Simulation summary

1. monoclinic Ag2 Hg1 S1 Sn1 Te3 in Cm, iron atom occupying a tin lattice site, in the growth regime where the defect forms most readily: r2SCAN+rVV10 with HSE06 band edges (remark: further charges may be stable) formation energy in the 0 charge state with the Fermi level at the valence band maximum 1.35 eV, formation energy in the -1 charge state with the Fermi level at the valence band maximum 1.35 eV, formation energy in the -2 charge state with the Fermi level at the valence band maximum 2.23 eV
2. tetragonal lanthanum copper oxyselenide in P4/nmm, terbium atom occupying a lanthanum lattice site, in the growth regime where the defect forms most readily: r2SCAN with HSE06 band edges formation energy in the 0 charge state with the Fermi level at the valence band maximum 0.16 eV
3. triclinic Ba1 F2 O7 Si2 Y2 in P-1, barium-site vacancy, in the growth regime where the defect forms most readily: r2SCAN with HSE06 band edges formation energy in the +2 charge state with the Fermi level at the valence band maximum 3.94 eV, formation energy in the -1 charge state with the Fermi level at the valence band maximum 5.26 eV, formation energy in the -2 charge state with the Fermi level at the valence band maximum 7.26 eV
4. Ba2SiSe4 in P21/m, P on Si's site, in the growth that favours it most: r2SCAN+rVV10 with HSE06 band edges (remark: further charges may be stable) formation energy in the +1 charge state with the Fermi level at the valence band maximum -0.74 eV, formation energy in the 0 charge state with the Fermi level at the valence band maximum 1.04 eV, formation energy in the -1 charge state with the Fermi level at the valence band maximum 2.79 eV
5. orthorhombic silicon diselenide, selenium-site vacancy, in the growth regime where the defect forms most readily: r2SCAN+rVV10 with HSE06 band edges formation energy in the 0 charge state with the Fermi level at the valence band maximum 1.37 eV, formation energy in the -1 charge state with the Fermi level at the valence band maximum 4.01 eV, formation energy in the -2 charge state with the Fermi level at the valence band maximum 7.22 eV
6. YAgSe2 in P212121, Br on Se's site, site 4a at 0.23 0.59 0.73, in the growth that favours it most: r2SCAN with HSE06 band edges formation energy in the +1 charge state with the Fermi level at the valence band maximum -0.17 eV, formation energy in the 0 charge state with the Fermi level at the valence band maximum 1.83 eV
7. orthorhombic Cu1 S1 Sc1 Se2 Sr1 in Cmcm, fluorine atom occupying a selenium lattice site, in the growth regime where the defect forms most readily: r2SCAN with HSE06 band edges formation energy in the +1 charge state with the Fermi level at the valence band maximum 0.68 eV, formation energy in the 0 charge state with the Fermi level at the valence band maximum 2.27 eV, formation energy in the -1 charge state with the Fermi level at the valence band maximum 4.59 eV
8. Ge4Se3S in Pmn21, S vacancy, in the growth that favours it most: r2SCAN with HSE06 band edges (remark: further charges may be stable; By its imaginary polar vibration the perfect crystal would distort at 0 K, and these numbers are for the undistorted form) formation energy in the +2 charge state with the Fermi level at the valence band maximum 0.92 eV, formation energy in the +1 charge state with the Fermi level at the valence band maximum 0.91 eV, formation energy in the 0 charge state with the Fermi level at the valence band maximum 0.83 eV
9. trirutile-type magnesium bismuthate, nitrogen atom occupying an oxygen lattice site, Wyckoff 4f, x = 0.3, y = 0.3, z = 0, chemical potentials from the competing phases the host would decompose into: r2SCAN with HSE06 band edges formation energy in the +1 charge state with the Fermi level at the valence band maximum 4.32 eV, formation energy in the 0 charge state with the Fermi level at the valence band maximum 5.35 eV
10. monoclinic silver metaphosphate in P21/c, carbon atom occupying an oxygen lattice site, 4e site, x = 0.12, y = 0.49, z = 0.67, in the growth limit that most favours the defect: r2SCAN with HSE06 band edges formation energy in the -2 charge state with the Fermi level at the valence band maximum 9.47 eV
11. orthorhombic Ag2 Cd1 S2 Se2 Sn1 in Fmm2, indium atom occupying a cadmium lattice site, in the growth regime where the defect forms most readily: r2SCAN+rVV10 with HSE06 band edges formation energy in the +1 charge state with the Fermi level at the valence band maximum -0.10 eV, formation energy in the 0 charge state with the Fermi level at the valence band maximum 0.79 eV
12. cubic Sc2O3 in Ia-3, O vacancy, in the growth that favours it most: r2SCAN with HSE06 band edges formation energy in the +2 charge state with the Fermi level at the valence band maximum -6.82 eV, formation energy in the +1 charge state with the Fermi level at the valence band maximum -3.56 eV, formation energy in the 0 charge state with the Fermi level at the valence band maximum 0.54 eV, formation energy in the -1 charge state with the Fermi level at the valence band maximum 5.75 eV, formation energy in the -2 charge state with the Fermi level at the valence band maximum 11.30 eV
13. Be2SnSiAs4 in I-4, Be vacancy, site 2c at 0 0.5 0.25, in the growth that favours it most: r2SCAN with HSE06 band edges (remark: further charges may be stable) formation energy in the +2 charge state with the Fermi level at the valence band maximum 1.91 eV, formation energy in the +1 charge state with the Fermi level at the valence band maximum 2.03 eV, formation energy in the 0 charge state with the Fermi level at the valence band maximum 2.01 eV, formation energy in the -1 charge state with the Fermi level at the valence band maximum 2.43 eV, formation energy in the -2 charge state with the Fermi level at the valence band maximum 2.77 eV
14. monoclinic As1 Ge2 P3 Zn2 in C2, phosphorus-on-arsenic antisite, in the growth regime where the defect forms most readily: r2SCAN with HSE06 band edges formation energy in the 0 charge state with the Fermi level at the valence band maximum -0.04 eV
15. BaMgO2 in P4/nmm, Li on Mg's site, in the growth that favours it most: r2SCAN with HSE06 band edges (remark: further charges may be stable) formation energy in the 0 charge state with the Fermi level at the valence band maximum 0.74 eV, formation energy in the -1 charge state with the Fermi level at the valence band maximum 1.95 eV
16. rhombohedral Al2 Ba1 O7 Sb2 in R32, oxygen-site vacancy, 18f position, fractional coordinates -0.0, 0.59, 0.07, synthesis conditions most favouring the defect: r2SCAN with HSE06 band edges formation energy in the +1 charge state with the Fermi level at the valence band maximum 0.65 eV, formation energy in the 0 charge state with the Fermi level at the valence band maximum 2.44 eV, formation energy in the -1 charge state with the Fermi level at the valence band maximum 6.61 eV, formation energy in the -2 charge state with the Fermi level at the valence band maximum 11.11 eV